First-principles data

crystal	symmetry	system	theory	result
Ti₃AlH (titanium aluminum hydride)	Pm3̄m, #221	-	DFT (r2SCAN)	density 4.24 g/cm³; energy above competing phases -17 meV/atom; cohesive energy 4.40 eV/atom; states at Fermi level 0.80 per eV per atom
Ruddlesden-Popper Ba₂O₄Sn	I4/mmm, #139	+1.6% axial strain in the [001] direction	HSE06@PBE	computed smallest direct gap 4.653 eV